{"compound": "trirutile-type NiSb2O6", "method": "hybrid DFT (HSE06)", "strength of the strongest infrared line in HSE06 [km/mol per formula unit]": 1926, "strength per volume of all the infrared lines in HSE06 [km/mol per Å³]": 64.38, "share of the strongest infrared line in the strength of all, in HSE06 [%]": 30, "highest vibration at Γ, without the longitudinal shift, in HSE06 [cm⁻¹]": 816}